## CaZnOS (Cmc21)
r2SCAN results
constant-volume heat capacity at 50 K: 16.8 J/(mol K)
constant-volume heat capacity at 100 K: 44.8 J/(mol K)
constant-volume heat capacity at 200 K: 74.8 J/(mol K)
constant-volume heat capacity at 298 K: 86.4 J/(mol K)
constant-volume heat capacity at 600 K: 96.0 J/(mol K)
constant-volume heat capacity at 1000 K: 98.4 J/(mol K)

## FeCo2Rh (C2/m)
PBEsol+DMFT results
γ: 52.04 mJ/(mol K²)

## Ta2NbIn (P4/mmm)
r2SCAN results
formation energy relative to the convex hull: 44 meV atom⁻¹
cohesive energy per atom: 6.20 eV/atom
density of states at the Fermi level: 0.48 per eV per atom
γ_bare: 4.52 mJ/(mol K²)
density ρ: 12.59 g cm⁻³
formation enthalpy with spin-orbit coupling: -0.023 eV/atom

## BaHgSe2 (Pmc21), element: Hg
r2SCAN+rVV10, harmonic results
first phonon band gap edge ratio from r2SCAN (upper/lower, 1 when there is no gap): 1.22
vibrational zero-point energy at the r²SCAN level: 18.5 meV atom⁻¹
entropy of lattice vibrations at 298 K at the r2SCAN level: 191.2 J/(mol K)
Hg phonon band center from r2SCAN: 65 cm-1
average force constant of the Hg atoms from the r2SCAN meta-GGA: 90 N/m
square root of the one-axis MSD of mercury atoms at 0 K calculated with the r²SCAN functional: 0.0442 Å

## Fe3B (I-42m), -3% biaxial strain in the (001) plane
PBEsol+DMFT results
γ: 34.240 mJ/(mol K²)

## a-AlHfON (35.9 at.% Al, 7.9 at.% Hf, 29.2 at.% O and 27 at.% N)
r2SCAN+rVV10 results
remark: a learned potential made the glass
vibrational entropy S_vib at 300 K: 1.71 k_B per atom
zero-point energy: 87.8 meV atom⁻¹

## Na2U3Po6 (C2/m)
r2SCAN+rVV10 results
formation energy relative to the convex hull: 23 meV atom⁻¹
cohesive energy per atom: 3.99 eV/atom
density of states at the Fermi level: 0.48 per eV per atom
γ_bare: 12.4 mJ/(mol K²)
density ρ: 8.29 g cm⁻³
formation enthalpy with spin-orbit coupling: -0.707 eV/atom

## PdAl6 (Cmcm)
r2SCAN results
formation energy relative to the convex hull: 105 meV atom⁻¹
cohesive energy per atom: 3.85 eV/atom
density of states at the Fermi level: 0.38 per eV per atom
γ_bare: 6.30 mJ/(mol K²)
density ρ: 3.96 g cm⁻³